| formula | space group | functional | result |
|---|---|---|---|
| Tl2AgSbBr6 | No. 14 | r2SCAN+rVV10 | conventional cell volume (20 atoms) 625.2 Å³ |
| Mg4V5O9 | C2/m | r2SCAN+U | conventional cell volume 351.7 Å³; number of formula units Z 2; volume per atom 9.770 Å³ |
| ScPdAg | No. 107 | DFT (LDA) | conventional cell volume (Z = 2) 99.70 Å³ |
| Ge2TeS6 | No. 1 | r2SCAN+rVV10 | conventional cell volume (9 atoms) 241.5 Å³; volume per atom 26.83 Å³ |